First-principles data

LaRuIn2 (No. 63) by r2SCAN → 5s orbital population per In atom (occupied states) 1.0, indium 5s band centre (filled states only, Fermi level at zero) -6.01 eV, 5p orbital population per In atom (occupied states) 2.0, indium 5p band centre (filled states only, Fermi level at zero) -2.68 eV
Ag3BiTe3 (No. 148) by r2SCAN+rVV10 → 4d orbital population per Ag atom (occupied states) 9.9, occupied Ag 4d band center relative to the valence band maximum -4.11 eV, 6s orbital population per Bi atom (occupied states) 2.0, occupied Bi 6s band center relative to the valence band maximum -10.85 eV, 6p orbital population per Bi atom (occupied states) 2.6, 5s orbital population per Te atom (occupied states) 1.9
Hf8CN4 (R-3m) by r2SCAN → 5d orbital population per Hf atom (occupied states) 2.7, hafnium 5d band centre (filled states only, Fermi level at zero) -3.00 eV, 2p orbital population per C atom (occupied states) 3.4, carbon 2p band centre (filled states only, Fermi level at zero) -3.79 eV, 2p orbital population per N atom (occupied states) 4.0, nitrogen 2p band centre (filled states only, Fermi level at zero) -5.72 eV
Ba3Fe2ScO8 (No. 13) by r2SCAN+U → 2p orbital population per O atom (occupied states) 5.2, oxygen 2p band centre (filled states only, Fermi level at zero) -2.33 eV